DFT results

Crystal; System; Theory; Remark; Result
amorphous TiO2; C on O's site; HSE; "this method missed its lab check; a learned potential made the glass; only 2 of 6 sites gave a value"; "standard deviation over sites of the vertical charge transition level above the VBM, charge -1 to 0 0.16 eV; standard deviation over sites of the vertical charge transition level above the VBM, charge -1 to -2 0.22 eV"
amorphous Zr18.18Al18.18O63.64 (at.%); As_{Al}; HSE; "this method missed its lab check; a learned potential made the glass"; "standard deviation over sites of the vertical charge transition level above the VBM, charge +1 to +2 0.45 eV; standard deviation over sites of the vertical charge transition level above the VBM, charge +1 to 0 0.41 eV; standard deviation over sites of the vertical charge transition level above the VBM, charge 0 to +1 0.27 eV; standard deviation over sites of the vertical charge transition level above the VBM, charge -1 to 0 0.48 eV"
amorphous Ta2O5; H on O's site; HSE; "this method missed its lab check; a learned potential made the glass"; standard deviation over sites of the vertical charge transition level above the VBM, charge 0 to +1 0.47 eV
amorphous La40O60 (at.%); Be_{La}; HSE; "this method missed its lab check; a learned potential made the glass"; standard deviation over sites of the vertical charge transition level above the VBM, charge 0 to -1 0.37 eV
amorphous Al28.57Mg14.29O57.14 (at.%); W_{Al}; HSE; "this method missed its lab check; a learned potential made the glass"; "standard deviation over sites of the vertical charge transition level above the VBM, charge +3 to +2 0.38 eV; standard deviation over sites of the vertical charge transition level above the VBM, charge +2 to +3 0.24 eV; standard deviation over sites of the vertical charge transition level above the VBM, charge +2 to +1 0.26 eV; standard deviation over sites of the vertical charge transition level above the VBM, charge +1 to +2 0.31 eV; standard deviation over sites of the vertical charge transition level above the VBM, charge 0 to +1 0.45 eV; standard deviation over sites of the vertical charge transition level above the VBM, charge -1 to 0 0.28 eV"